Simulation summary

α-beryllium nitride, species: O2 / r²SCAN / energy given off on taking up O2: 7.85 eV per molecule / mass that the first step takes up as O2: 87.2 %